Task: estimate the r2SCAN with HSE06 band edges result for the N_O defect in P2Te2O9 (Cc) (4a site at (0.48, 0.11, 0.39)).
Answer: PL FWHM (300 K, electron capture, initial charge 0) 0.75 eV

Q: What does r2SCAN with HSE06 band edges give for the Cl_O defect in wurtzite BeO (P6_3mc)?
A: The PL FWHM (300 K, hole capture, initial charge 0) is 1.24 eV.

Q: What does r2SCAN with HSE06 band edges give for the V_Zn defect in ordered Mg0.75Zn0.25O (Pmmm) (remark: further charges may be stable)?
A: The PL FWHM (300 K, electron capture, initial charge -1) is 0.62 eV.

Task: estimate the r2SCAN with HSE06 band edges result for the Vac_O defect in aluminum vanadium oxide (AlVO4) (C2/m) (site multiplicity 4, Wyckoff letter i, coordinates 0.14, 0, 0.01) (remark: further charges may be stable).
Answer: PL FWHM (300 K, hole capture, initial charge +1) 0.64 eV

Task: estimate the r2SCAN with HSE06 band edges result for the O_i defect in brannerite-type MgV2O6 (C2/m).
Answer: PL FWHM (300 K, hole capture, initial charge -2) 0.61 eV

Task: estimate the r2SCAN with HSE06 band edges result for the H_i defect in cesium sodium titanium oxide (CsNaTiO3) (Cmcm).
Answer: PL FWHM (300 K, hole capture, initial charge 0) 0.64 eV

Q: What does r2SCAN with HSE06 band edges give for the Mg_Na defect in KNaLaNbO5 (P4/nmm) (remark: further charges may be stable)?
A: The PL FWHM (300 K, hole capture, initial charge 0) is 0.71 eV.

Q: What does r2SCAN+rVV10 with HSE06 band edges give for the Sb_Se defect in Rb4Th2(P2Se6)3 (P-1) (site multiplicity 2, Wyckoff letter i, coordinates 0.11, 0.27, 0.83)?
A: The PL FWHM (300 K, hole capture, initial charge -1) is 0.32 eV.

Q: What does r2SCAN with HSE06 band edges give for the N_O defect in scheelite-type SrCrO4 (remark: further charges may be stable)?
A: The PL FWHM (300 K, hole capture, initial charge -1) is 0.61 eV.

Task: estimate the r2SCAN+rVV10 with HSE06 band edges result for Sn on In's site in InAsS4 (I-4) (remark: further charges may be stable).
Answer: PL FWHM (300 K, hole capture, initial charge -1) 0.48 eV

Q: What does r2SCAN with HSE06 band edges give for the N_O defect in alpha-SrSiO3 (C2/c) (8f (0.11, 0.31, 0.75)) (remark: further charges may be stable)?
A: The PL FWHM (300 K, electron capture, initial charge 0) is 0.78 eV.

Q: What does r2SCAN with HSE06 band edges give for the V_Al defect in ordered AlAs0.5P0.5 (P-4m2) (remark: further charges may be stable)?
A: The PL FWHM (300 K, electron capture, initial charge 0) is 0.28 eV.